Calculated properties

Task: estimate the PBEsol+DMFT at 600 K with a fixed double counting result for Ni2Pt3 [Immm] (double counting: fixed, bands: pbesol, kelvin: 600).
Answer: DMFT magnetic-ion character of the band-edge states (lesser of the two edge values, 0 if there is no gap or a broad band defines it) 0.00 % and electronic heat capacity coefficient by DMFT 37.5 mJ/(mol K²)

Q: What does PBEsol+DMFT at 600 K with a fixed double counting give for KTiTe2 [Cm] (double counting: fixed, bands: pbesol, kelvin: 600)?
A: The DMFT magnetic-ion character of the band-edge states (lesser of the two edge values, 0 if there is no gap or a broad band defines it) is 0.00 % and the electronic heat capacity coefficient by DMFT is 30.4 mJ/(mol K²).

Task: estimate the PBEsol+DMFT at 600 K with a fixed double counting result for La12Fe6Sn [Im-3] (double counting: fixed, bands: pbesol, kelvin: 600).
Answer: DMFT magnetic-ion character of the band-edge states (lesser of the two edge values, 0 if there is no gap or a broad band defines it) 0.00 % and electronic heat capacity coefficient by DMFT 152 mJ/(mol K²)

Task: estimate the PBEsol+DMFT at 600 K with a fixed double counting result for Hf5TaC6 [C2/m].
Answer: DMFT magnetic-ion character of the band-edge states (lesser of the two edge values, 0 if there is no gap or a broad band defines it) 0.00 % and electronic heat capacity coefficient by DMFT 4.99 mJ/(mol K²)

Task: estimate the PBEsol+DMFT at 600 K with a fixed double counting result for ScCoAl [Amm2].
Answer: DMFT magnetic-ion character of the band-edge states (lesser of the two edge values, 0 if there is no gap or a broad band defines it) 0.00 % and electronic heat capacity coefficient by DMFT 11.55 mJ/(mol K²)

Q: What does PBEsol+DMFT at 600 K with a fixed double counting give for NiTiTe2 [P-3m1] (double counting: fixed, bands: pbesol, kelvin: 600)?
A: The DMFT magnetic-ion character of the band-edge states (lesser of the two edge values, 0 if there is no gap or a broad band defines it) is 0.00 % and the electronic heat capacity coefficient by DMFT is 5.6 mJ/(mol K²).

Q: What does PBEsol+DMFT at 600 K with a fixed double counting give for FeAlGe [P4/nmm] (double counting: fixed, bands: pbesol, kelvin: 600)?
A: The DMFT magnetic-ion character of the band-edge states (lesser of the two edge values, 0 if there is no gap or a broad band defines it) is 0.00 % and the electronic heat capacity coefficient by DMFT is 7.8 mJ/(mol K²).

Task: estimate the PBEsol+DMFT at 600 K with a fixed double counting result for V3Co3Ga2 [R3m] (double counting: fixed, bands: pbesol, kelvin: 600).
Answer: DMFT magnetic-ion character of the band-edge states (lesser of the two edge values, 0 if there is no gap or a broad band defines it) 0.00 % and electronic heat capacity coefficient by DMFT 29.6 mJ/(mol K²)

Q: What does r²SCAN+DMFT at 600 K with a fixed double counting give for NbFe12Co3Be32 [I-4m2] (double counting: fixed, bands: r2scan, kelvin: 600)?
A: The DMFT magnetic-ion character of the band-edge states (lesser of the two edge values, 0 if there is no gap or a broad band defines it) is 0.00 % and the electronic heat capacity coefficient by DMFT is 211 mJ/(mol K²).

Task: estimate the r²SCAN+DMFT at 600 K with a fixed double counting result for Ti2TcCo [Fm-3m].
Answer: DMFT magnetic-ion character of the band-edge states (lesser of the two edge values, 0 if there is no gap or a broad band defines it) 0.00 % and electronic heat capacity coefficient by DMFT 4.96 mJ/(mol K²)

Q: What does PBEsol+DMFT at 600 K with a fixed double counting give for Ti3SiC [Cmcm]?
A: The DMFT magnetic-ion character of the band-edge states (lesser of the two edge values, 0 if there is no gap or a broad band defines it) is 0.00 % and the electronic heat capacity coefficient by DMFT is 9.15 mJ/(mol K²).

Q: What does r²SCAN+DMFT at 600 K with a fixed double counting give for Ti4AlN2 [Cmcm]?
A: The DMFT magnetic-ion character of the band-edge states (lesser of the two edge values, 0 if there is no gap or a broad band defines it) is 0.00 % and the electronic heat capacity coefficient by DMFT is 9.1 mJ/(mol K²).